Task: estimate the r2SCAN+rVV10 result for tetragonal Al2SiTe (I-42d).
Answer: unit cell volume 419.2 Å³, number of formula units Z 4 and volume per atom 26.20 Å³

Task: estimate the DFT (PBEsol) result for Sn3Si (P-4m2).
Answer: cell volume V 122.9 Å³, number of formula units Z 1 and volume per atom 30.73 Å³

Task: estimate the r2SCAN+rVV10 result for tetragonal Cs2InBr5 (I4mm).
Answer: unit-cell volume (Z = 2) 641.4 Å³

Q: What does DFT (PBEsol) give for ScAg2 (I4/mmm)?
A: The unit-cell volume is 108.1 Å³ and the number of formula units Z is 2.

Task: estimate the DFT-LDA result for hexagonal B2NAs (P-6m2).
Answer: unit-cell volume 50.72 Å³ and number of atoms in the cell 4

Q: What does DFT (r2SCAN) give for trigonal Li7SbS2 (P3m1)?
A: The unit-cell volume (Z = 1) is 169.6 Å³ and the volume per atom is 16.96 Å³.

Q: What does DFT (r2SCAN) give for trigonal Fe2Co3Si (P-3m1)?
A: The cell volume V is 133.4 Å³ and the number of atoms in the cell is 12.

Q: What does PET-MAD-S 1.6 (machine-learned potential) give for Sr2Pd4As2SbP (P4mm)?
A: The unit cell volume (10 atoms) is 202.8 Å³.

Q: What does r2SCANh give for monoclinic Rb2BaSnTe4 (P2_1/c)?
A: The unit cell volume (Z = 4) is 1385 Å³.

Q: What does DFT (r2SCAN) give for hexagonal ZrPtGe (P6_3mc)?
A: The unit cell volume is 107.9 Å³, the number of formula units Z is 2 and the volume per atom is 17.99 Å³.

Q: What does DFT (PBEsol) give for Pt3PdSi2 (Amm2)?
A: The volume of the unit cell (Z = 6) is 514.1 Å³.

Task: estimate the r2SCAN+rVV10 result for MoNSeO7 (P21/c).
Answer: unit cell volume (40 atoms) 572.8 Å³ and volume per atom 14.32 Å³